DFT results

| compound | symmetry | case | method | surface electron affinity χ [eV] |
|---|---|---|---|---|
| Sc2(SO4)3 | R-3c | (01-12) surface, outermost layer O, subsurface SO2, from the bulk band edges | DFT (r2SCAN) | 3.63 |